Simulation summary

Crystal	Space group	Method	Result
YCu$_8$Ag$_3$	No. 160	r²SCAN	number of electrons in occupied 4d states per Y atom 2.4; centroid of the occupied Y 4d PDOS (E$_F$ = 0) -2.99 eV; number of electrons in occupied 3d states per Cu atom 9.8; centroid of the occupied Cu 3d PDOS (E$_F$ = 0) -3.05 eV; number of electrons in occupied 4d states per Ag atom 9.8; centroid of the occupied Ag 4d PDOS (E$_F$ = 0) -4.97 eV
BiSeCl	P63mc	DD-r2SCANH	calculated band gap E$_g$ 2.15 eV